We ran r2SCAN+DMFT at 600 K with J = 0.8 eV and a fixed double counting on Cr2 Si2 Y1 in I4/mmm (j: 0.8, double counting: fixed, bands: r2scan, kelvin: 600) and found that its DMFT magnetic-ion character of the band-edge states (lesser of the two edge values, 0 if there is no gap or a broad band defines it) is 0.00 %.

When In4 Pt4 Y3 in Immm is calculated with r²SCAN, the elastic stiffness C44 is 28.7 GPa, the elastic stiffness C55 is 29.8 GPa and the elastic stiffness C66 is 63.0 GPa.

When In1 O2 S1 Zr4 in P-6m2 is calculated with SevenNet-0 (machine-learned potential), the incompressibility is 135 GPa.

We ran r2SCAN+rVV10 on Br6 Cs2 Rb3 Tl1 in C2/m and found that its density-of-states mass of conduction electrons is 0.95 m0, its effective density of states in the conduction band at 300 K is 2.3e+19 cm⁻³, its CB1–CB2 separation is 0.46 eV, its hole mass is 6.6 m0, its m*_DOS,h is 8.6 m0 and its Nv at 300 K is 6.3e+20 cm⁻³.

We ran HSE on Sn2 Y1 Zn1 in I4/mmm and found that its lowest q = 0 optical phonon frequency ν_opt (minus sign if imaginary) is 35.78 cm-1.

When C11H11N3O4 in P-1 is calculated with r2SCAN+rVV10, the mean atomic volume is 9 Å3/atom.

We ran r²SCAN on Mg5 Zn1 in Amm2 and found that its mean Bader charge on zinc atoms is -2.28 e.

When Ag1 Cl6 Na1 Rh1 in P-31c is calculated with r²SCAN, the site-projected magnetic moment of Ag is 0.13 Bohr magnetons, the site-projected magnetic moment of Rh is 0.40 Bohr magnetons and the site-projected magnetic moment of Cl is 0.06 Bohr magnetons.

We ran r2SCAN+rVV10 with HSE06 band edges on the InSb(100) [F-43m]/SrHCl(001) [P4/nmm] heterojunction and found that its barrier height for holes going from the film to the substrate is 2.70 eV and its barrier height for electrons going from the substrate to the film is -2.25 eV.

When a film of PtRu on amorphous HfO2 is calculated with r²SCAN (remark: a learned potential made the glass; this method failed a lab check: effective work function on HfO₂), the effective work function is 4.77 eV.

We ran r²SCAN on Fe1 La3 O7 in Cmcm and found that its site-projected magnetic moment of Fe is 2.38 Bohr magnetons.

We ran r2SCAN+rVV10 on InGaN2(100) [Pmc21] [wurtzite (11-20)] on top of AlAs(110) [F-43m], lattice match 2 and found that its work of interfacial separation is 1.46 J m-2, its shortest film–substrate distance is 1.80 Å and its interface dipole potential step ΔV is -0.548 eV.